First-principles data

We ran r2SCAN on Sb6TeSe3 (space group Pm) and found that its d_min(Se–first shell) is 2.810 Å and its maximum first-shell Se–neighbour separation r_max is 3.720 Å.